First-principles data

| crystal | space group | functional | remark | result |
|---|---|---|---|---|
| EuS2Sn | P21/c | r2SCAN+U | - | average spin moment per Eu atom including induced moments 6.98 μ_B |
| CrPS2Se2 | C2/m | r2SCAN+rVV10 | - | average spin moment per Cr atom including induced moments 3 μ_B |
| CrF3K | P4/mmm | r2SCAN+U | - | average spin moment per Cr atom including induced moments 4 μ_B |
| EuPS4Tl | Pnma | r2SCAN+U | - | average spin moment per Eu atom including induced moments 6.98 μ_B |
| α-NiS | - | r²SCAN | - | average spin moment per Ni atom including induced moments 1.44 μ_B |
| Ni2Mn3O8 | C2/m | r²SCAN | - | average spin moment per Ni atom including induced moments 1.88 μ_B |
| Tm2Ru2O7 | Fd-3m | r²SCAN | - | average spin moment per Ru atom including induced moments 1.87 μ_B |
| BiNbNiO5 | P-1 | r2SCAN+U | Some of its fitted couplings may be false, so none of these values can be relied on | average spin moment per Ni atom including induced moments 2 μ_B |
| La2Mn2O3Se2 | I4/mmm | r²SCAN | - | average spin moment per Mn atom including induced moments 5 μ_B |
| Br3EuSbSr2 | P4/mmm | r2SCAN+U | - | average spin moment per Eu atom including induced moments 6.98 μ_B |
| F8FeNa6 | Immm | r2SCAN+U | - | average spin moment per Fe atom including induced moments 4 μ_B |
| At2Gd2Ge | P-3m1 | r2SCAN+rVV10 | - | average spin moment per Gd atom including induced moments 7 μ_B |
| InTiZr2 | C2/m | r²SCAN | - | average spin moment per Ti atom including induced moments 1.67 μ_B |
| RbBe2VF8 | R-3 | r2SCAN+U | - | average spin moment per V atom including induced moments 2 μ_B |
| NiO6Pt3 | Cmmm | r2SCAN+U | - | average spin moment per Ni atom including induced moments 2 μ_B |
| RbFeOsO6 | P312 | r2SCAN+U | - | average spin moment per Fe atom including induced moments 5 μ_B |
| CuNb2O9Sr3 | C2/m | r2SCAN+U | - | average spin moment per Cu atom including induced moments 1 μ_B |
| CrDyO4 | I4122 | r2SCAN+U | - | average spin moment per Cr atom including induced moments 1 μ_B |
| F5Fr2Mn | P4/mmm | r2SCAN+U | - | average spin moment per Mn atom including induced moments 4 μ_B |
| Cl6HgSbV | P312 | r2SCAN+U+rVV10 | - | average spin moment per V atom including induced moments 2 μ_B |
| AgNiO6Pd2 | C2/m | r²SCAN | - | average spin moment per Ni atom including induced moments 1 μ_B |
| BaMo2(PO4)3 | R-3c | r²SCAN | - | average spin moment per Mo atom including induced moments 2.5 μ_B |